Compound  Symmetry  Theory  Result
Pd4Au  R-3m  PET-OMAD-S (machine-learned potential)  unit cell volume (hexagonal axes) 225.2 Å³; number of formula units Z 3
AlCu  Cmcm  r²SCAN  unit cell volume (8 atoms) 106.5 Å³; volume per atom 13.31 Å³
TiCu2MgO4  I-4  HSE  unit cell volume (16 atoms) 193.8 Å³
PtRu2Ta  I-4m2  HSE  unit cell volume 117.1 Å³; number of formula units Z 2
Ga3PtY2  Cm  GGA-PBEsol  volume of the conventional unit cell (12 atoms) 232.1 Å³
TaSbO5  Amm2  MACE-MPA-0 (machine-learned potential)  conventional cell volume 199.3 Å³; number of atoms in the cell 14
Nb2Li2Se3S  P3m1  GGA-PBEsol  volume of the conventional unit cell 136.5 Å³; number of formula units Z 1
GaAlSbBi  R3m  MACE-MPA-0 (machine-learned potential)  unit cell volume (hexagonal axes) 378.1 Å³; number of atoms in the cell 12